Simulation summary

1. Ti2CSb in P6_3/mmc: PBEsol+DMFT Sommerfeld coefficient γ 6.964 mJ/(mol K²)
2. Ba3Mn2S6 in I4/mmm: r²SCAN+rVV10 heat capacity Cv at 50 K 88 J/(mol K), heat capacity Cv at 100 K 179 J/(mol K), heat capacity Cv at 200 K 242 J/(mol K), heat capacity Cv at 298 K 258 J/(mol K), heat capacity Cv at 600 K 271 J/(mol K), heat capacity Cv at 1000 K 273 J/(mol K)
3. MgAg4Zn2 in I4/mmm: r²SCAN hull distance 77 meV atom⁻¹, cohesive energy 2.33 eV per atom, total DOS at the Fermi energy 0.31 per eV per atom, γ_band 5.11 mJ/(mol K²), density 8.06 g/cm^3
4. LaIr2Ge2 in P4/nmm: r²SCAN heat capacity Cv at 50 K 46.0 J/(mol K), heat capacity Cv at 100 K 88.0 J/(mol K), heat capacity Cv at 200 K 113.0 J/(mol K), heat capacity Cv at 298 K 119.0 J/(mol K), heat capacity Cv at 600 K 123.5 J/(mol K), heat capacity Cv at 1000 K 124.0 J/(mol K)
5. TaMnGaC in P6_3mc: r²SCAN hull distance 141 meV atom⁻¹, cohesive energy 5.73 eV per atom, total DOS at the Fermi energy 0.21 per eV per atom, γ_band 2.00 mJ/(mol K²), density 9.96 g/cm^3, heat of formation with spin-orbit effects included -0.320 eV per atom
6. Al2SiO5 in Pnnm: a learned potential, quasi-harmonic to first order, at constant pressure, on a structure that the potential relaxed and DFT didn't constant-pressure heat capacity at room temperature from a machine-learning potential 122.4 J/(mol K) [experimental value: heat capacity 121.99 J/(mol K) (andalusite, 298.15 K)]
7. Sc5CS5 in C2/m: r²SCAN hull distance 27 meV atom⁻¹, cohesive energy 5.83 eV per atom, total DOS at the Fermi energy 0.21 per eV per atom, γ_band 5.5 mJ/(mol K²), density 3.31 g/cm^3
8. A15 Ta: r²SCAN, harmonic upper-to-lower edge frequency ratio of the lowest phonon band gap (r2SCAN, 1 if no gap) 1, vibrational zero-point energy at the r²SCAN level 22.9 meV atom⁻¹, vibrational entropy S_vib at 298 K (r2SCAN) 40.4 J/(mol K) [experimental value: Ta (bcc, Im-3m): standard entropy 41.51 J/(mol K) (298 K)]
9. BaAgCuCl5 in C2/c: r²SCAN+rVV10 hull distance 65 meV atom⁻¹, cohesive energy 3.55 eV per atom, total DOS at the Fermi energy 0.25 per eV per atom, γ_band 4.80 mJ/(mol K²), density 3.90 g/cm^3
10. CNb2 in P-3m1: PBEsol+DMFT Sommerfeld coefficient γ 2.898 mJ/(mol K²) [experimental value: CNb2 (orthorhombic): Sommerfeld coefficient 0.84 mJ/(mol K²) (low-temperature specific heat)]
11. Y6FeSe2 in P-62m: r²SCAN hull distance 153 meV atom⁻¹, cohesive energy 4.57 eV per atom, total DOS at the Fermi energy 0.61 per eV per atom, γ_band 13.05 mJ/(mol K²), density 5.50 g/cm^3
12. YCoC in P4_2/mmc, double counting: fixed, bands: pbesol, kelvin: 600: PBEsol+DMFT at 600 K with a fixed double counting, paramagnetic DMFT gap in the paramagnetic phase 0.0 eV, DMFT mass enhancement 1/Z 2.30, electronic specific heat coefficient γ per formula unit from dynamical mean-field theory 21.9 mJ/(mol K²), largest long-lived local moment of the paramagnet along a single axis from dynamical mean-field theory 0.70 μB, largest DMFT instantaneous local moment m_inst along the spin quantisation axis 1.55 μB [experimental value: YCoC (P42/mmc): band gap 0 eV (a metal, no gap), Sommerfeld coefficient 14.01 mJ/(mol K²)]